We ran r²SCAN+U on Cs₂PuP₂O₈ (space group P-3m1) and found that its sizes of spin moments (with spin-orbit coupling, Pu) is 3.41 μB.

We ran r²SCAN+rVV10 on NpTe (space group Fm-3m) and found that its sizes of spin moments (with spin-orbit coupling, Np) is 3.79 μB.

When K4SrNp3O12 (space group Im-3m) is calculated with r²SCAN+U, the sizes of spin moments (with spin-orbit coupling, Np) is 0.90 μB.

We ran r²SCAN+rVV10 on UEuI₆ (space group C2/c) and found that its sizes of spin moments (with spin-orbit coupling, Eu) is 6.72 μB, its sizes of spin moments (with spin-orbit coupling, U) is 2.13 μB and its net spin moment (with spin-orbit coupling) is 8.88 μB per formula unit.

When AlV₆Sb (space group Pm-3) is calculated with r2SCAN meta-GGA, the sizes of spin moments (with spin-orbit coupling, V) is 0.20 μB and the net spin moment (with spin-orbit coupling) is 1.65 μB per formula unit.

When PtFe₂Ba₄O₁₀ (space group Cmce) is calculated with r²SCAN+U, the sizes of spin moments (with spin-orbit coupling, Fe) is 3.37 μB and the net spin moment (with spin-orbit coupling) is 8.01 μB per formula unit.

When Mn₇Cr₂Hf₃ (space group R-3m) is calculated with r2SCAN meta-GGA, the sizes of spin moments (with spin-orbit coupling, Cr) is 2.57 μB.

When GdSrLiTe₃ (space group Cmcm) is calculated with r²SCAN+rVV10, the sizes of spin moments (with spin-orbit coupling, Gd) is 7.00 μB.

When UIn₂SrCl₈ (space group Pmmm) is calculated with r²SCAN+rVV10, the sizes of spin moments (with spin-orbit coupling, U) is 1.82 μB and the net spin moment (with spin-orbit coupling) is 1.91 μB per formula unit.

When Sr3Ni2PuO9 (space group P-3m1) is calculated with r²SCAN+U, the sizes of spin moments (with spin-orbit coupling, Ni) is 1.42 μB, the sizes of spin moments (with spin-orbit coupling, Pu) is 1.50 μB and the net spin moment (with spin-orbit coupling) is 3.93 μB per formula unit.

When NpAgTlCl₆ (space group P-31c) is calculated with r²SCAN+U, the sizes of spin moments (with spin-orbit coupling, Np) is 2.74 μB and the net spin moment (with spin-orbit coupling) is 2.87 μB per formula unit.

We ran r²SCAN+rVV10 on Pa₃LiK₄Te₈ (space group R-3m) and found that its sizes of spin moments (with spin-orbit coupling, Pa) is 1.12 μB and its net spin moment (with spin-orbit coupling) is 3.75 μB per formula unit.